Simulation summary

r2SCAN+rVV10 run on TiNd₃As₅ in No. 193 finished: largest principal plasma frequency = 5.10 eV, ratio of the highest to the intermediate plasma energy ħω_p = 2.7
r2SCAN+rVV10 run on ZrCoSn in P-62m finished: largest principal plasma frequency = 2.85 eV, ratio of the highest to the intermediate plasma energy ħω_p = 3.3